Computed values

compound & space group & theory & formation energy ΔE$_{f}$ of a 5 nm nanocrystal, based on slabs optimized with a machine-learning force field alone [eV atom⁻¹] \\
\hline
K3U2Se6 & R-3c & r²SCAN+rVV10, with faces that PET-OMat relaxed and DFT didn't & -1.46 \\